Calculated properties

[MACE-MPA-0+D3(BJ) (machine-learned potential)] ScCr2AlO6 (space group R3, #146): volume of the conventional unit cell (hexagonal axes) = 303.7 Å³, number of atoms in the cell = 30, volume per atom = 10.12 Å³
[r2SCAN+rVV10] PaAs (space group Fm-3m, #225): volume of the conventional unit cell = 191.3 Å³, number of formula units Z = 4
[r2SCAN+rVV10] KHoO2 (space group R-3m, #166): volume of the conventional unit cell (hexagonal axes) = 187.0 Å³, number of atoms in the cell = 12
[PBEsol] TaTiSi (space group P-62m): volume of the conventional unit cell (9 atoms) = 138.5 Å³, volume per atom = 15.39 Å³
[LDA] KCuS (space group P-6m2): volume of the conventional unit cell = 60.06 Å³, number of atoms in the cell = 3, volume per atom = 20.02 Å³
[PBE+U] Mn3InGaO6 (space group Cm, #8): volume of the conventional unit cell (22 atoms) = 288.9 Å³, volume per atom = 13.13 Å³
[r2SCAN+SOC] Zr3C (space group C2/m, #12): volume of the conventional unit cell = 154.5 Å³, number of atoms in the cell = 8, volume per atom = 19.32 Å³
[LDA] NaInO2 (space group R-3m, #166): volume of the conventional unit cell (hexagonal axes) = 143.5 Å³, number of atoms in the cell = 12
[PBEsol] TaW3Mo4 (space group Pmm2): volume of the conventional unit cell (Z = 1) = 127.9 Å³
[r2SCAN] Zr5IrGa2 (space group I4/mmm, #139): volume of the conventional unit cell = 306.7 Å³, number of formula units Z = 2
[r2SCAN] Y5P4Te (space group Immm, #71): volume of the conventional unit cell (20 atoms) = 482.6 Å³, volume per atom = 24.13 Å³
[r2SCAN+rVV10] ZnGaPS (space group R3m, #160): volume of the conventional unit cell (hexagonal axes) = 242.2 Å³, number of atoms in the cell = 12
[rev-vdW-DF2] KTlPdClBr3 (space group Pm, #6): volume of the conventional unit cell (Z = 1) = 230.6 Å³, volume per atom = 32.94 Å³
[r2SCAN] Ti5Mo2C3N4 (space group R3m, #160): volume of the conventional unit cell (hexagonal axes) = 412.4 Å³, number of atoms in the cell = 42
[HISS] V5Mo4 (space group P-3m1): volume of the conventional unit cell = 124.8 Å³, number of atoms in the cell = 9
[LDA] RhPd (space group R-3m, #166): volume of the conventional unit cell (hexagonal axes) = 82.18 Å³, number of formula units Z = 3